trigonal lead(II) metavanadate (PbV$_2$O$_6$) [P-3, No. 147] by r2SCAN+rVV10 -> volume of the unit cell 113.9 Å³, number of atoms in the cell 9
triclinic SnMg$_2$GeAsP$_3$ [P1, No. 1] by PBEsol -> volume of the unit cell 192.0 Å³, number of formula units Z 1
orthorhombic Ga$_4$NPAs$_2$ [Pmm2, No. 25] by SOGGA11 -> volume of the unit cell 150.7 Å³, number of atoms in the cell 8
monoclinic Ga$_2$Mn$_3$O$_8$ [C2/m, No. 12] by r2SCAN+U+rVV10 -> volume of the unit cell 274.0 Å³, number of atoms in the cell 26
monoclinic VAlGaInAs$_4$ [Pm, No. 6] by MACE-MPA-0 (machine-learned potential) -> volume of the unit cell 198.4 Å³, number of atoms in the cell 8, volume per atom 24.80 Å³
CaBi2S2F4 [I4/mmm] by r2SCAN -> volume of the unit cell 295.9 Å³, number of formula units Z 2
Ca2HfGeO6 [P21/c] by PBE -> volume of the unit cell (20 atoms) 237.2 Å³
hexagonal Pt$_2$ZrCaAs$_2$ [P6$_3$/mmc, No. 194] by r2SCAN -> volume of the unit cell 237.1 Å³, number of atoms in the cell 12, volume per atom 19.76 Å³